According to PET-OMat-S (machine-learned potential), orthorhombic In2Ga3AsSb4 [Imm2] has a shear modulus (Hill average) of 23.48 GPa, a Young's modulus (Hill average) of 59.41 GPa, a Poisson's ratio (Hill average) of 0.265, a Vickers hardness (empirical estimate) of 3.546 GPa, a longitudinal speed of sound in a polycrystal of 3.714 km/s and a transverse speed of sound in a polycrystal of 2.100 km/s.

At the PET-OMat-S (machine-learned potential) level, tetragonal WMo2Ni2 [I4mm] shows a shear modulus (Hill average) of 89.21 GPa, a Young's modulus (Hill average) of 237.7 GPa, an elastic constant C11 of 336.2 GPa, an elastic constant C12 of 224.1 GPa, an elastic constant C13 of 146.2 GPa and an elastic constant C33 of 417.1 GPa.

At the MACE-MPA-0 (machine-learned potential) level, Ti2TaNbNi2Al10 [I4/mmm] shows a shear modulus (Hill average) of 66.70 GPa, a Young's modulus (Hill average) of 172.5 GPa, an elastic constant C11 of 304.1 GPa, an elastic constant C12 of 20.99 GPa, an elastic constant C13 of 91.34 GPa and an elastic constant C33 of 233.4 GPa.

At the PET-OMat-S (machine-learned potential) level, orthorhombic NbNi2 [Immm] shows a shear modulus (Hill average) of 59.06 GPa, a Young's modulus (Hill average) of 160.2 GPa, a Poisson's ratio (Hill average) of 0.357, a longitudinal speed of sound in a polycrystal of 5.474 km/s, a transverse speed of sound in a polycrystal of 2.584 km/s and an elastic Debye temperature of 366.7 K.

At the PET-OMAD-S (machine-learned potential) level, triclinic Ba3SrN4Cl2 [P1] shows a shear modulus (Hill average) of 21.59 GPa, a Young's modulus (Hill average) of 54.99 GPa, a highest zone-centre vibration of the computed cell of 1306 cm⁻¹, an energy of mixing from Sr2N2Cl and Ba2N2Cl in the C2/c structure of 7.641 meV/atom, a Poisson's ratio (Hill average) of 0.274 and a longitudinal speed of sound in a polycrystal of 3.818 km/s.

At the optB88-vdW level, tetragonal Li2ZnBr4 [I-4] shows a shear modulus (Hill average) of 7.88 GPa, a Young's modulus (Hill average) of 20.68 GPa, an elastic constant C11 of 24.58 GPa, an elastic constant C12 of 16.96 GPa, an elastic constant C13 of 14.80 GPa and an elastic constant C33 of 23.35 GPa.

According to PET-OMAD-S (machine-learned potential), W2Ru5Cu [Amm2] has a shear modulus (Hill average) of 136.5 GPa, a Young's modulus (Hill average) of 355.0 GPa, a Poisson's ratio (Hill average) of 0.300, a longitudinal speed of sound in a polycrystal of 5.791 km/s, a transverse speed of sound in a polycrystal of 3.095 km/s and an elastic Debye temperature of 430.8 K.

At the PET-OMAD-S+D3(BJ) (machine-learned potential) level, rhombohedral Cs4SSe [R-3m] shows a shear modulus (Hill average) of 3.37 GPa, a Young's modulus (Hill average) of 9.43 GPa, an elastic constant C11 of 19.57 GPa, an elastic constant C12 of 12.93 GPa, an elastic constant C13 of 13.86 GPa and an elastic constant C33 of 19.42 GPa.

According to MACE-MPA-0+D3(BJ) (machine-learned potential), monoclinic AsSeI [C2/m] has a shear modulus (Hill average) of 8.26 GPa, a Young's modulus (Hill average) of 22.12 GPa and a Poisson's ratio (Hill average) of 0.339.

At the MACE-MPA-0 (machine-learned potential) level, K2LiCrH6 [P-3m1] shows a shear modulus (Hill average) of 8.28 GPa, a Young's modulus (Hill average) of 21.08 GPa, an elastic constant C11 of 37.82 GPa, an elastic constant C12 of 13.08 GPa, an elastic constant C13 of -7.50 GPa and an elastic constant C33 of 67.51 GPa.

According to SevenNet-l3i5 (machine-learned potential), rhombohedral Al2Ga3P4Sb [R3m] has a shear modulus (Hill average) of 34.52 GPa, a Young's modulus (Hill average) of 88.77 GPa, an elastic constant C11 of 122.2 GPa, an elastic constant C12 of 46.95 GPa, an elastic constant C13 of 38.84 GPa and an elastic constant C33 of 127.7 GPa.

According to DFT-PBEsol, tetragonal RhPt5Ru4 [P4/mmm] has a shear modulus (Hill average) of 160.9 GPa, a Young's modulus (Hill average) of 412.0 GPa, an elastic constant C11 of 515.8 GPa, an elastic constant C12 of 183.3 GPa, an elastic constant C13 of 238.8 GPa and an elastic constant C33 of 459.8 GPa.